trigonal YbAs2O6 (P-31m) by hybrid DFT (HSE06) -> calculated electronic band gap 0.42 eV
ScHf3Si4 (Pm) by DFT (r2SCAN) -> calculated electronic band gap 0.00 eV
hexagonal Y3AgSiSe7 (P6_3) by DFT (r2SCAN) -> calculated electronic band gap 1.96 eV
monoclinic K3LaU2Te6 (potassium lanthanum uranium telluride) (C2/m) by hybrid DFT (HSE06) -> calculated electronic band gap 1.37 eV
triclinic C8H10N2O4 (P-1) by r2SCAN+rVV10 -> calculated electronic band gap 3.25 eV
triclinic C16H14IN3O2 (P1) by hybrid DFT (HSE06) -> calculated electronic band gap 3.95 eV
monoclinic MgMn4O8 (magnesium manganese oxide) (C2/m) by hybrid DFT (HSE06) -> calculated electronic band gap 2.56 eV
monoclinic intermetallic K5SnBi3 (P2_1/c) by hybrid DFT (HSE06) -> calculated electronic band gap 0.46 eV